{"compound": "GeLaRh₆Sb₃", "space_group": "P6̄m2", "method": "r2SCAN", "magnitude of the Ge quadrupole coupling constant [MHz]": 4.61, "highest zero-field quadrupole resonance frequency of the Ge nuclei [MHz]": 0.768, "principal EFG component Vzz at the Sb site [×10²¹ V/m²]": 10.7, "η of the EFG at Sb": 0.54, "magnitude of the Sb quadrupole coupling constant [MHz]": 141, "highest zero-field quadrupole resonance frequency of the Sb nuclei [MHz]": 40.1}
{"compound": "CoIn₂La", "space_group": "Cmcm", "method": "r2SCAN", "magnitude of the Co quadrupole coupling constant [MHz]": 107, "highest zero-field quadrupole resonance frequency of the Co nuclei [MHz]": 22.9, "principal EFG component Vzz at the In site [×10²¹ V/m²]": 6.77, "η of the EFG at In": 0.48, "magnitude of the In quadrupole coupling constant [MHz]": 126, "highest zero-field quadrupole resonance frequency of the In nuclei [MHz]": 20.7}
{"compound": "Ca2HfZrAs4", "space_group": "P2/m", "method": "r2SCAN", "magnitude of the Zr quadrupole coupling constant [MHz]": 8.63, "highest zero-field quadrupole resonance frequency of the Zr nuclei [MHz]": 2.59}
{"compound": "Ga₂Ni₄Sr", "space_group": "I4/mcm", "method": "r2SCAN", "magnitude of the Ni quadrupole coupling constant [MHz]": 9.32, "highest zero-field quadrupole resonance frequency of the Ni nuclei [MHz]": 4.77, "principal EFG component Vzz at the Ga site [×10²¹ V/m²]": 5.84, "η of the EFG at Ga": 0.25, "magnitude of the Ga quadrupole coupling constant [MHz]": 24.1, "highest zero-field quadrupole resonance frequency of the Ga nuclei [MHz]": 12.2}